crystal & space group & functional & remark & result \\
\hline
HfO9Si3Sr & P-6c2 & r2SCAN & - & unit-cell volume (28 atoms) 381.1 Å³; volume per atom 13.61 Å³ \\
Cd2Hg2S2SeTe & Amm2 & PBEsol & - & conventional cell volume 451.2 Å³; number of atoms in the cell 16; volume per atom 28.20 Å³ \\
Nd3O7Ru & Amm2 & r2SCAN & - & conventional cell volume (Z = 4) 616.0 Å³ \\
Br6KNpTl2 & P21/c & r2SCAN+rVV10 & - & unit cell volume 707.2 Å³; number of atoms in the cell 20 \\
Ba3Bi6In2Sn & P-3m1 & r2SCAN+rVV10 & - & volume of the unit cell (Z = 1) 438.6 Å³; volume per atom 36.55 Å³ \\
InB4N5 & Imm2 & OFR2 & - & unit-cell volume (20 atoms) 148.6 Å³ \\
GeSSeSn & Pmc21 & optB86b-vdW & - & volume of the unit cell 191.8 Å³; number of atoms in the cell 8 \\
cadmium metavanadate & Fm-3m & PET-MAD-S 1.6+D3(BJ) (machine-learned potential) & - & unit cell volume 403.0 Å³; number of formula units Z 4; volume per atom 11.19 Å³ \\
Hf3O8Zr & Pmmm & MACE-MPA-0 (machine-learned potential) & - & conventional cell volume 154.6 Å³; number of formula units Z 1; volume per atom 12.89 Å³ \\
Fe2Al3 & I4/mmm & r2SCAN & - & unit cell volume (10 atoms) 124.2 Å³ \\
Nb7O8 & Cmmm & r2SCAN & - & volume of the conventional unit cell 373.2 Å³; number of formula units Z 2 \\
CsCl-type PtSc & - & r2SCAN0 & - & volume of the unit cell (Z = 1) 35.18 Å³ \\
AgF7V & P-1 & r2SCAN+U & - & volume of the unit cell (18 atoms) 246.8 Å³ \\
InS3Si & C2/m & rVV10 & - & unit cell volume (20 atoms) 457.9 Å³ \\
BiLiMg & F-43m & PBE & - & unit-cell volume (Z = 4) 289.5 Å³ \\
BrF2IPb2 & P4mm & optB86b-vdW & - & volume of the unit cell (Z = 1) 145.2 Å³ \\
BiMgZr & P4/nmm & r2SCAN & - & unit-cell volume (6 atoms) 146.3 Å³; volume per atom 24.39 Å³ \\
Cu2GeHgS4 & Ama2 & MACE-MPA-0 (machine-learned potential) & - & unit cell volume 665.9 Å³; number of atoms in the cell 32 \\
Co2N3Ta & C2/m & SevenNet-0 (machine-learned potential) & - & unit-cell volume (24 atoms) 211.2 Å³ \\
InGeI3 & Pnma & r2SCAN+rVV10 & - & unit-cell volume (Z = 4) 717.4 Å³ \\
PrMgZn2 & Fm-3m & PBE & - & cell volume V (Z = 4) 346.2 Å³ \\
Ag4Ca2F9 & C2/c & r2SCAN & - & conventional cell volume (Z = 4) 881.4 Å³ \\
Ti2Ta5 & R-3m & EAM (force field) & - & cell volume V (hexagonal axes, Z = 3) 375.7 Å³ \\
AlGa2O6Sc & R3 & PBEsol & - & volume of the unit cell (hexagonal axes, Z = 3) 297.4 Å³ \\
Mg2CdZnO4 & Cm & MACE-MPA-0 (machine-learned potential) & - & unit-cell volume (16 atoms) 213.3 Å³ \\
VO(AsO4)·3H2O & P-4 & r2SCAN+rVV10 & - & unit cell volume 345.3 Å³; number of atoms in the cell 32; volume per atom 10.79 Å³ \\
TlAlF4 & C2/c & r2SCAN & - & unit cell volume (Z = 4) 326.9 Å³ \\
CsLi2Sb & Fm-3m & PBE+D4 & - & unit cell volume (16 atoms) 440.7 Å³; volume per atom 27.55 Å³ \\
Ac4Cd4As3PO4 & I4mm & r2SCAN & - & unit-cell volume 703.2 Å³; number of formula units Z 2 \\
HfMoN2 & P4/mmm & SevenNet-0 (machine-learned potential) & - & unit cell volume 43.89 Å³; number of formula units Z 1 \\
CoFe & Amm2 & HSE06 & doubtful: it relaxed to a cell whose proportions differ from the given one's by over 8% & cell volume V 149.2 Å³; number of formula units Z 6; volume per atom 12.43 Å³ \\
Hg2STe3Zn2 & R3m & Stillinger-Weber (force field) & - & conventional cell volume (hexagonal axes) 677.8 Å³; number of atoms in the cell 24 \\